Simulation summary

| formula | symmetry | case | method | surface energy per unit area [J m⁻²] |
|---|---|---|---|---|
| rhombohedral Ga4BP4Sb | R3m, no. 160 | (11-20)-oriented surface, 7.6 Å film | MACE-MPA-0 (machine-learned potential) | 0.34 |